Calculated properties

At the r²SCAN level, GaF3 (space group Cmcm) shows a mean Ga on-site force constant of 367 N/m and a mean F on-site force constant of 155 N/m.

According to r²SCAN+rVV10, Ac2NI2Cl (space group Ibam) has a mean Ac on-site force constant of 143 N/m, a mean N on-site force constant of 144 N/m, a mean I on-site force constant of 45 N/m and a mean Cl on-site force constant of 76 N/m.

According to r²SCAN+rVV10, Bi4GeTe6S (space group P-3m1) has a mean Bi on-site force constant of 77 N/m, a mean Ge on-site force constant of 39 N/m, a mean Te on-site force constant of 73 N/m and a mean S on-site force constant of 48 N/m.

According to r²SCAN, Ba2Mg2B2TeO10 (space group Cmce) has a mean Ba on-site force constant of 119 N/m, a mean Mg on-site force constant of 141 N/m, a mean B on-site force constant of 630 N/m, a mean Te on-site force constant of 748 N/m and a mean O on-site force constant of 278 N/m.

At the r²SCAN level, V4Co5As5 (space group I-4) shows a mean V on-site force constant of 224 N/m, a mean Co on-site force constant of 242 N/m and a mean As on-site force constant of 207 N/m.

At the r²SCAN level, triclinic CaSi2O5 shows a mean Ca on-site force constant of 142 N/m, a mean Si on-site force constant of 629 N/m and a mean O on-site force constant of 338 N/m.

According to r²SCAN, Ag2SiF6 (space group C2/m) has a mean Ag on-site force constant of 49 N/m, a mean Si on-site force constant of 604 N/m and a mean F on-site force constant of 174 N/m.

At the r²SCAN level, Au2InGaO6 (space group C2/c) shows a mean Au on-site force constant of 482 N/m, a mean In on-site force constant of 197 N/m, a mean Ga on-site force constant of 233 N/m and a mean O on-site force constant of 242 N/m.

According to r²SCAN+rVV10, Ba2VSe4 (space group P21/m) has a mean Ba on-site force constant of 55 N/m, a mean V on-site force constant of 264 N/m and a mean Se on-site force constant of 93 N/m.

At the r²SCAN+rVV10 level, Pt2SnSe6 (space group C2/m) shows a mean Pt on-site force constant of 304 N/m, a mean Sn on-site force constant of 158 N/m and a mean Se on-site force constant of 141 N/m.

According to r²SCAN, BaSrV4N8 (space group P-31m) has a mean Ba on-site force constant of 79 N/m, a mean Sr on-site force constant of 80 N/m, a mean V on-site force constant of 553 N/m and a mean N on-site force constant of 248 N/m.

At the r²SCAN level, Li5Sn2 (space group R-3m) shows a mean Li on-site force constant of 35 N/m and a mean Sn on-site force constant of 76 N/m.